Crystal	Symmetry	Functional	d ln M/d ln V	Bulk modulus B [GPa]
Ti$_{3}$PO$_{2}$	P-3m1, #164	r2SCAN meta-GGA	4.83	163
Y3Sc3RhSi2	Amm2	r2SCAN meta-GGA	0.36	82.1
InTi5Se2S6	C2/m	r2SCAN meta-GGA	3.60	62.7
VWPd$_{6}$ intermetallic	P-6m2, #187	r2SCAN meta-GGA	1.72	212